First-principles data

* NiY₂ in Pnma: r²SCAN ħω_p (intraband, unscreened) 2.66 eV, lowest bare plasma energy over all polarisations 2.02 eV, first (lowest) plasmon energy 12.35 eV, solar absorptance at zero transmittance 47 %, VLT (10 nm film) 26 %, width of the hyperbolic region 0.00 eV
* ordered K₀.₆Na₀.₄I in Immm: r2SCAN+rVV10 electron DOS mass m_de 0.32 m0, N_c at 300 K 4.4e+18 cm⁻³, splitting between the lowest and second-lowest conduction bands 1.00 eV, valence-band hole effective mass 2.7 m0, hole DOS effective mass 3.0 m0, N_v at 300 K 1.3e+20 cm⁻³